First-principles data

At the hybrid DFT (HSE06) level, TaTiCaNaO₆ (Pc) shows a calculated direct band gap of 4.12 eV and a calculated band gap with SOC of 4.04 eV.

At the DFT (r2SCAN) level, the Sr-Ag-Sn compound Sr₃Ag₂Sn (Cmmm) shows a C44 of 19.4 GPa, a C55 of 22.5 GPa and a C66 of 17.3 GPa.

According to DFT (r2SCAN), the Pd-Au-In-Sn compound Pd₂Au₈InSn (P-1) ((001) biaxial strain, ε = -2.25%) has an average volume per atom of 17.6 Å3/atom.

According to hybrid DFT (HSE06), KAgSnF₆ (potassium silver tin fluoride) (P312) has a calculated minimum vertical band gap of 4.517 eV.

According to DFT (PBEsol), Co₃MnTe₂Se₂ (Cmm2) has a magnetic moment of 0.24 μ_B/atom.

At the r2SCAN+rVV10 shifted to the HSE06 gap level, C₃₄H₂₂N₆O₁₄Zn₄ (P-1) shows a long-wavelength limit of the optical refractive index n∞ of 1.79, an ε_inf of 3.20, an index of refraction n for 589 nm light of 1.83, an optical birefringence (λ → ∞) of 0.266, a birefringence at 589 nm of 0.289 and an Abbe coefficient of 25.

According to DFT (LDA), the Mg-Hf-Pd compound MgHfPd₂ (Fm-3m) has a density of states within about 0.2 eV of the Fermi energy of 0.573 states/eV per atom, an average vF of 5.945 10⁵ m/s, a G_Hill of 44.27 GPa, an E_VRH of 121.2 GPa, an elastic stiffness constant C11 of 190.1 GPa and an elastic stiffness constant C12 of 136.3 GPa.

At the DFT (r2SCAN) level, Sr2Pd2In (Immm) shows an optical reflectivity R at 450 nm of 42 %, an optical reflectivity R at 550 nm of 53 %, an optical reflectivity R at 633 nm of 57 % and an optical reflectivity R at 650 nm of 58 %.